Computed values

At the r2SCAN level, FeIn5Y [P4/mmm, #123] shows a volume of the unit cell of 159.9 Å³, a number of atoms in the cell of 7 and a volume per atom of 22.85 Å³.
According to HSE06, GeSiO4 [I-4] has a conventional cell volume of 189.7 Å³ and a number of formula units Z of 2.